DFT results

With GGA-PBEsol, we obtain for SnPtS$_{4}$ (Imma) a unit cell volume (24 atoms) of 524.9 Å³.